rev-vdW-DF2 run on Pt1 S8 Ti1 Zr2 (No. 10), under uniaxial strain of +3.6% in the [010] direction finished: energy relative to the unstrained cell = 10.57 meV/atom, uniaxial stress, positive in tension = 4.597 GPa
sX-LDA run on Pb1 Se2 Sn1 (No. 123), (001)-plane biaxial strain: +1.6% finished: energy relative to the unstrained cell = 6.374 meV/atom, mean in-plane stress, positive in tension = 2.314 GPa
PET-OMat-S (machine-learned potential) run on zinc-blende gallium antimonide (No. 216), shear strain of +0.75% between the [110] and [001] directions finished: energy relative to the unstrained cell = 0.212 meV/atom, shear stress = 0.296 GPa
DFT (r2SCAN) run on C1 Si2 Sn1 (No. 42), (010)-plane biaxial strain: +1.5% finished: energy relative to the unstrained cell = 5.725 meV/atom, mean in-plane stress, positive in tension = 3.195 GPa
DFT-PBEsol run on tetragonal rutile stannic oxide, (110)-plane biaxial strain: -3% finished: energy relative to the unstrained cell = 39.36 meV/atom, mean in-plane stress, positive in tension = -17.94 GPa
DFT-PBEsol run on Pb1 Sn1 Te2 (No. 123), (001)-plane biaxial strain: -2.25% finished: energy relative to the unstrained cell = 15.05 meV/atom, mean in-plane stress, positive in tension = -3.540 GPa
DFT-PBEsol run on In4AlAsSb4 (R3m), -1.5% biaxial strain in the (0001) plane, other dimensions held finished: energy relative to the unstrained cell = 5.316 meV/atom, mean in-plane stress, positive in tension = -1.813 GPa
r2SCAN+D3(BJ) run on Ga1 In1 S2 (No. 160), -3% biaxial strain in (0001), no Poisson relaxation finished: energy relative to the unstrained cell = 19.13 meV/atom, mean in-plane stress, positive in tension = -4.449 GPa
PET-OMAD-S (machine-learned potential) run on gamma-MoC (P-6m2), +1.5% biaxial strain in the (0001) plane finished: energy relative to the unstrained cell = 8.896 meV/atom, mean in-plane stress, positive in tension = 9.174 GPa
DFT-PBEsol run on Ni3 Si3 Ti2 Zr1 (No. 156), (0001)-plane biaxial strain: -1.5% finished: energy relative to the unstrained cell = 6.919 meV/atom, mean in-plane stress, positive in tension = -5.138 GPa
DFT-PBEsol run on Ti2InC MAX phase, +3.6% biaxial strain in (10-10), no Poisson relaxation (remark: doubtful: two programs disagree under PBEsol) finished: energy relative to the unstrained cell = 36.65 meV/atom
rev-vdW-DF2 run on As1 S1 Si1 (No. 2), under uniaxial strain of +2.4% in the [100] direction, other dimensions fixed finished: energy relative to the unstrained cell = 1.469 meV/atom, uniaxial stress, positive in tension = 0.824 GPa
GFN1-xTB (tight binding) run on Mo1 S4 Zr1 (No. 6), (001)-plane biaxial strain: -1.5% (remark: doubtful: it relaxed to a cell whose proportions differ from the given one's by over 8%) finished: energy relative to the unstrained cell = 4.633 meV/atom, mean in-plane stress, positive in tension = -2.609 GPa
rigid-ion Morse (force field) run on SrCa4O5 (C2/m), +0.8% biaxial strain in the (001) plane finished: energy relative to the unstrained cell = 1.172 meV/atom, mean in-plane stress, positive in tension = 1.621 GPa
MS-B86bl run on anatase-type zirconium dioxide, (110)-plane biaxial strain: +1.2% finished: energy relative to the unstrained cell = 2.062 meV/atom, mean in-plane stress, positive in tension = 2.057 GPa
SCAN+rVV10 run on B4PAs2Sb (Pmm2), +1% biaxial strain in the (100) plane finished: energy relative to the unstrained cell = 2.905 meV/atom, mean in-plane stress, positive in tension = 3.477 GPa
DFT (r2SCAN) run on Ga2 Ge1 Te1 (No. 122), +3% biaxial strain in (001), no Poisson relaxation finished: energy relative to the unstrained cell = 16.84 meV/atom, mean in-plane stress, positive in tension = 3.162 GPa
optPBE-vdW run on alpha-SnS (Pnma), -2% uniaxial strain along [001] finished: energy relative to the unstrained cell = 0.629 meV/atom, uniaxial stress, positive in tension = -0.348 GPa
r2SCAN+D4 run on S2 Sb2 Te1 (No. 166), +1.5% biaxial strain in (0001), no Poisson relaxation finished: energy relative to the unstrained cell = 4.196 meV/atom, mean in-plane stress, positive in tension = 1.637 GPa
MACE-MPA-0 (machine-learned potential) run on Bi1 Ca2 Mn1 O6 (No. 12), under uniaxial strain of -0.8% in the [010] direction finished: energy relative to the unstrained cell = 0.459 meV/atom, uniaxial stress, positive in tension = -1.402 GPa
DFT-PBEsol run on In1 Mg1 Sb1 Sn1 (No. 99), under uniaxial strain of +1.5% in the [001] direction, other dimensions fixed finished: energy relative to the unstrained cell = 0.553 meV/atom, uniaxial stress, positive in tension = 0.861 GPa
DFT (LDA) run on B3 beryllium selenide, (110)-plane biaxial strain: +1.6% finished: energy relative to the unstrained cell = 4.611 meV/atom, mean in-plane stress, positive in tension = 2.901 GPa
PET-OMat-S (machine-learned potential) run on Co2 Si2 Ta1 (No. 139), +2.4% biaxial strain in (100), no Poisson relaxation finished: energy relative to the unstrained cell = 19.81 meV/atom, mean in-plane stress, positive in tension = 9.880 GPa
hybrid DFT (HSE06) run on Cd1 In2 O6 Zn2 (No. 160), (11-20)-plane biaxial strain: +3% (remark: doubtful: two programs disagree under PBEsol) finished: energy relative to the unstrained cell = 14.11 meV/atom